We ran r2SCAN meta-GGA on the 151Eu Mössbauer spectrum of Eu(BF4)2 in C2/m and found that its isomer shift against EuF3 (Eu) is -17.1 mm/s, its quadrupole coupling (Eu) is -17.20 mm/s, its field gradient Vzz (Eu) is -13.7 ×10²¹ V/m² and its field gradient's asymmetry (Eu) is 0.71.

We ran r2SCAN+rVV10 on the 151Eu Mössbauer spectrum of orthorhombic Na₃SrEu₂Sb₂As in Amm2 and found that its isomer shift against EuF3 (Eu) is -11.1 mm/s, its quadrupole coupling (Eu) is 10.85 mm/s, its field gradient Vzz (Eu) is 8.63 ×10²¹ V/m² and its field gradient's asymmetry (Eu) is 0.09.